Computed values

Task: estimate the r²SCAN result for Pt₆KSi₄ in P6/mmm.
Answer: magnetic moment 0.00 μB/formula unit

Q: What does r2SCAN+rVV10 give for NbO₄SeF in P1?
A: The net moment is 0.00 μB/formula unit.

Task: estimate the r²SCAN result for ZnLuF₅ in C2/c.
Answer: total spin moment 0.00 μB/formula unit

Task: estimate the HSE06 result for SnTiO₄ in Cmmm.
Answer: magnetic moment 0.00 μB/formula unit

Task: estimate the r²SCAN result for V₈Li₇B₁₈F₂ in P3̄m1.
Answer: net magnetic moment 0.00 μB per formula unit

Task: estimate the r²SCAN result for PdNiCa in Imma.
Answer: magnetic moment per formula unit 0.25 μB

Task: estimate the r²SCAN result for Mn₂Ba₂SbAsF₂ in P4/nmm.
Answer: net magnetic moment 0.00 μB per formula unit

Q: What does HISS give for lanthanum iron oxide in P4/mbm (remark: another spin order may be lower)?
A: The magnetic moment per formula unit is 5.0 μB.

Task: estimate the LDA (VWN) result for Ti6IrCo in I4/mmm (remark: another spin order may be lower).
Answer: net moment per formula unit 0.51 μB

Q: What does r²SCAN give for PtFeRu2O6 in Cmmm?
A: The magnetic moment is 0.02 μB per formula unit.

Q: What does r²SCAN give for Ga₂PtRhTi₂ in P6̄m2?
A: The net magnetic moment is 0.00 μB per formula unit.

Task: estimate the r2SCAN+U result for CoLuB₂O₆ in P1̄.
Answer: total magnetic moment 0.00 μB per formula unit